Simulation summary

r²SCAN predicts that BaNiSn3 (Pmn21, orthorhombic) has a conventional cell volume of 272.5 Å³ and a number of atoms in the cell of 10.